Simulation summary

GaAlBN3 (space group Imm2) was studied in HSE06, where its cell volume V (12 atoms) equals 108.4 Å³.
trigonal Nb4Ge3 (space group No. 164) was studied in r²SCAN, where its cell volume V (21 atoms) equals 361.4 Å³.
trigonal BiTiRuO6 (space group No. 149) was studied in r²SCAN, where its cell volume V (9 atoms) equals 113.7 Å³.
Within HSE06, tetragonal ordered Cd0.2Zn0.8Se (space group No. 119) is found to have a cell volume V (20 atoms) of 485.4 Å³.
Within PET-OMAD-S (machine-learned potential), CuInAl (space group F-43m) is found to have a cell volume V of 215.8 Å³ and a number of atoms in the cell of 12.
Within r²SCAN, tetragonal TmPt2Si2 (space group No. 139) is found to have a cell volume V (10 atoms) of 168.0 Å³.
orthorhombic TiMo5 (space group No. 65) was studied in optB88-vdW, where its cell volume V equals 190.5 Å³, its number of atoms in the cell equals 12 and its volume per atom equals 15.87 Å³.
Within PBEsol, orthorhombic La2IrAuSi2 (space group No. 44) is found to have a cell volume V (Z = 2) of 262.9 Å³.
trigonal AgLi2LaP2 (space group No. 164) was studied in r²SCAN, where its cell volume V (Z = 1) equals 109.4 Å³.
β-NiMn was studied in MACE-MPA-0 (machine-learned potential), where its cell volume V (2 atoms) equals 25.26 Å³.
Within PBEsol, MgZnGa4O8 (space group Amm2) is found to have a cell volume V (28 atoms) of 265.6 Å³ and a volume per atom of 9.485 Å³.
Within PET-OMat-S+D3(BJ) (machine-learned potential), monoclinic B2Al2PAs3 (space group No. 8) is found to have a cell volume V (Z = 2) of 280.0 Å³.
Within r2SCAN+rVV10, monoclinic SbB2CO6 (space group No. 14) is found to have a cell volume V of 628.4 Å³ and a number of formula units Z of 4.
tetragonal U2Pd2Sn (space group No. 127) was studied in PET-OMat-S (machine-learned potential), where its cell volume V (Z = 2) equals 222.7 Å³.
Within MS-B86bl, tetragonal Cu2ZnCl4 (space group No. 111) is found to have a cell volume V of 159.1 Å³, a number of formula units Z of 1 and a volume per atom of 22.73 Å³.
Within r2SCAN+U, Li2Ni2Mo3O12 (space group C2/c) is found to have a cell volume V (Z = 4) of 912.0 Å³.